## A15 Mo3Ge, Pd_Ge defect, 1 in every 8 substituted
LDA results
remark: doubtful: it includes the strain energy of another functional's geometry
substitution energy: 0.75 eV